Compound & Space group & Theory & Volume per atom [Å^3/atom] \\
\hline
LaZrF7 & P2_1 & DFT-r2SCAN & 17 \\
Ge2Si7Cl & R-3m & r2SCAN+rVV10 & 21 \\
CePt2Al3 & P6/mmm & DFT-r2SCAN & 18 \\
RuIr & P4/mmm & DFT-PBEsol & 14 \\